DFT results

* YbCu4Al8 (space group I4/mmm): DFT (r2SCAN) Re(ε) at 633 nm -3.4, optical dielectric constant (imaginary part, 633 nm) 35
* Hf2ON2 (space group P1): r2SCAN shifted to the HSE06 gap n (λ = 589 nm, E at 26° to c) 2.55, RI at 589 nm (vibration direction 26° from b) 2.57, refractive index for 589 nm light polarised at an angle of 44° to the a-axis 2.59
* La8NiIn3 (space group P63mc): DFT (r2SCAN) average QTAIM atomic volume of La 28.1 Å³, average QTAIM atomic volume of Ni 27.5 Å³, average QTAIM atomic volume of In 40.7 Å³
* Sc2NiRh (space group Fm-3m): DFT (r2SCAN) occupation n_3d per Sc atom 1.9, occupied Sc 3d band center relative to the Fermi level -2.47 eV, occupation n_3d per Ni atom 8.9, occupied Ni 3d band center relative to the Fermi level -2.01 eV, occupation n_4d per Rh atom 8.4, occupied Rh 4d band center relative to the Fermi level -3.01 eV
* SrCaAuP (space group F-43m): r2SCAN shifted to the HSE06 gap optical absorption coefficient for vertical transitions at a wavelength of 589 nm 37 per μm, photovoltaic efficiency limit of a 0.5 μm film from direct optical transitions 22.3 %
* SrAgAl (space group P21/c): DFT (r2SCAN) electric field gradient Vzz at Al -1.11 ×10²¹ V/m², Al quadrupolar asymmetry parameter ηQ 0.58, magnitude of e²qQ/h at the Al site 3.92 MHz, highest ν_NQR(Al) 1.11 MHz
* Li4SeS4 (space group C2/m): HSEsol theoretical lowest direct bandgap 2.40 eV, mass density 1.92 g cm⁻³, signed distance to the hull of all other phases (positive above) 117 meV/atom
* InGaZnO4 (space group P2/m), gallium–oxygen divacancy (V_Ga–V_O), compositionally ordered alloy: DFT (r2SCAN) (remark: v_Ga can rearrange into a lower defect) binding energy Eb (V_Ga^-3 + V_O^+2 → (V_Ga–V_O)^-1, energy released on pairing) 3.19 eV
* Ni6PdAl (space group P4/mmm): DFT (r2SCAN) occupation n_3d per Ni atom 8.8, occupied Ni 3d band center relative to the Fermi level -2.05 eV, occupation n_4d per Pd atom 9.3, occupied Pd 4d band center relative to the Fermi level -3.62 eV, occupation n_3p per Al atom 2.5, occupied Al 3p band center relative to the Fermi level -4.34 eV
* Cu2FeF6 (space group P21/c): r2SCAN+U maximum local spin magnetic moment μ_spin within a sphere 3.49 μ_B, energy change from the most favourable altermagnetic order to the most favourable competing order -6.8 meV per magnetic atom
* Zr3SnS (space group Pnma): DFT (r2SCAN) Bader partial charge averaged over Zr sites 1.14 e, Bader partial charge averaged over Sn sites -1.69 e, Bader partial charge averaged over S sites -1.74 e
* BaPrInTiO6 (space group Pc): hybrid DFT (HSE06) (remark: 4f levels left out) theoretical lowest direct bandgap 4.84 eV, theoretical Eg (with SOC) 4.78 eV
* C20H30Br2Th (space group Fmm2): r2SCAN with spin–orbit coupling r2SCAN gap with SOC 3.02 eV
* KNaSnBr6 (space group P-31c): r2SCAN+rVV10 dNN(Sn–Br) 2.63 Å, dNN(Na–Br) 2.92 Å, dNN(K–Br) 3.22 Å
* TlMnP3O9 (space group Pnma): hybrid DFT (HSE06) theoretical lowest direct bandgap 5.25 eV, theoretical Eg (with SOC) 4.97 eV
* Zr3Ru2Ag (space group P4/mmm): DFT (r2SCAN) Bader partial charge averaged over Zr sites 1.48 e, Bader partial charge averaged over Ru sites -1.65 e, Bader partial charge averaged over Ag sites -1.15 e